First-principles data

According to HSE, O8Pd3Zn2 (space group C2/m) has a calculated direct band gap of 2.68 eV and a calculated band gap including spin-orbit coupling of 2.52 eV.
According to WC, CSi7 (space group Pmm2) (-2.4% uniaxial strain along [100]) has a ΔE vs. the undeformed cell of 4.778 meV per atom and a tension-positive uniaxial stress of -3.721 GPa.
According to r²SCAN, tri-α-PbO2-type zinc tantalate has a mean longitudinal optical phonon energy of 77 meV.
According to r²SCAN, RhZn2Ga (space group P63/mmc) has an E_f of -0.37 eV/atom.
At the r²SCAN level, Mn2Pt9Sn (space group P4/mmm) shows a manganese electric field gradient (Vzz) of -0.26 ×10²¹ V/m², an EFG asymmetry parameter η at the Mn site of 0.00, a Mn quadrupolar coupling magnitude of 2.05 MHz, a highest ν_NQR(Mn) of 0.615 MHz, a tin electric field gradient (Vzz) of 1.80 ×10²¹ V/m² and an EFG asymmetry parameter η at the Sn site of 0.00.
At the r2SCAN+rVV10 level, Ba2CeP4Pa (space group P2/m) shows a Pa–P nearest-neighbor distance of 2.77 Å, a Ce–P nearest-neighbor distance of 2.93 Å and a Ba–P nearest-neighbor distance of 3.20 Å.
At the r2SCAN+rVV10 level, BiS2 (space group C2/m) shows an in-plane me* of 0.27 m_e, an electron DOS mass mde of 0.74 m_e, a conduction-band effective DOS at 300 K of 1.6e+19 cm⁻³, an energy offset of the second conduction band from the first of 1.29 eV, a hole mass of 0.94 m_e and an in-plane hole effective mass of 0.69 m_e.
At the HSE level, EuAl2S4 (europium thioaluminate) (space group Cccm) shows a calculated E_gap of 3.21 eV.